VF4 (Pnnm) / r²SCAN+U+rVV10 / energy above the convex hull 26 meV atom⁻¹ / density 3.18 g/cm3; vs observed: VF4 (P21/m): density 3.15 g/cm³
MgGa2GeN4 (I-42m) / DFT-r2SCAN / modulus of rigidity (G) 101 GPa / Young's modulus (Y) 254 GPa